First-principles data

* K2Mn2(P2O7)F2 (Pbcn): r²SCAN+U electron effective mass 0.52 m0
* ordered ZnSnSe1.5Te0.5 (Cm): HSE06 (remark: doubtful: it relaxed to a cell whose proportions differ from the given one's by over 8%) atomic volume 30.3 Å3/atom
* Ti4CAs2N (P-3m1): r2SCAN number of 3d electrons per titanium atom in filled states 2.8, normalized first moment of the occupied Ti 3d projected density of states about EF -2.61 eV, number of 2p electrons per carbon atom in filled states 3.4, normalized first moment of the occupied C 2p projected density of states about EF -3.33 eV, number of 4s electrons per arsenic atom in filled states 1.6, normalized first moment of the occupied As 4s projected density of states about EF -11.33 eV
* ordered HfSe1.5Te0.5 (P3m1), ε = -2.25% along [1-100], all other strain components zero: r²SCAN+D3(BJ) lowest q = 0 optical phonon frequency ν_opt (minus sign if imaginary) 20.69 cm^-1
* AgAsO2(001) surface (C2): r2SCAN surface energy 0.35 J m-2
* calcium lanthanum bismuth oxide (Ca2LaBiO6) (R-3): r2SCAN ion-clamped dielectric constant 4.14, ε0 − ε∞ 11.7, refractive index 2.03, birefringence 0.005, sub-bandgap reflectance 0.116, electronic contribution to the polarizability 18.8 Å³ per formula unit
* La3BiPN (P21/m): HSE06 calculated band gap Eg 0.00 eV
* Sc3As2Te (P-3m1): PBEsol formation energy -1.39 eV atom⁻¹